DFT results

Within Boltzmann equation in PET-MAD, on a structure that the potential relaxed and DFT didn't, magnesium metaphosphate (MgP2O6) (space group C2/c, no. 15) (temperature: 300) is found to have a Λ at κ_cum/κL = 0.5 (MLP-based phonon BTE, 300 K) of 16.0 nm, a κL along a at 300 K (MLIP, BTE) of 4.65 W/(m·K) and a lattice thermal conductivity κb at 300 K from BTE calculations with an ML potential of 5.11 W/(m·K). Within r2SCAN+rVV10 and r2SCAN, tungsten sulfoselenide (WSeS) (space group P-3m1, no. 164) is found to have a hole Fröhlich coupling constant of 0.011, a hole polaron binding energy of 0.36 meV and a m_pol (holes) of 0.72 m₀.